Computed values

| Crystal | Space group | System | Theory | Result |
|---|---|---|---|---|
| orthorhombic silver indium sulfide | - | - | PET-OMat-S (machine-learned potential) | ΔH_f -0.45 eV/atom |
| Co2 Fe5 Ni1 | F222, no. 22 | - | DFT-PBEsol | magnetic moment 2.03 μ_B/atom |
| rock-salt MgSe | Fm-3m | +2.4% uniaxial strain along [001] | DFT (LDA) | V/N 19.9 Å³ per atom |
| (100) As2 O9 Zr2 surface | C2/m, no. 12 | ZrO3 termination above O | DFT-r2SCAN | energy of occupied surface states above the valence band maximum 0.37 eV; isotropic surface stress f (tensile positive) 1.0 N/m |
| CeAc2CrO6 | Fm-3m | - | r2SCAN+U | NN Cr–O separation 1.95 Å; NN Ce–O separation 2.25 Å; NN Ac–O separation 2.97 Å |
| Be5 Hf1 | P6/mmm, no. 191 | - | HSE06 + spin-orbit coupling | intrinsic thermopower at 300 K 10 uV/K; intrinsic thermopower at 600 K 16 uV/K; intrinsic thermopower at 900 K 19 uV/K |
| Ag8 Mg2 Zn1 | Imm2, no. 44 | - | DFT-r2SCAN | ρλ along the worst axis 11.4 ×10⁻¹⁶ Ω m² |
| B2 Ca3 Ge1 Pd9 | P-3m1, no. 164 | - | DFT-r2SCAN | V/N 17.0 Å³ per atom |
| NaRaBO3 | C2/m | - | DFT-r2SCAN | electron effective mass m* 0.43 m₀ |
| Li2 Na2 Np1 O4 | C2/m, no. 12 | - | DFT-r2SCAN | calculated minimum direct band gap 1.48 eV; calculated band gap with SOC 1.30 eV |
| Hf2TiSe6 | C2/m | - | DFT-HSE06 | calculated E_g 0.59 eV |
| Rh5 Ti1 | Cmmm, no. 65 | - | M11-L | average DOS within approximately ±0.2 eV of the Fermi level 0.848 states/eV per atom |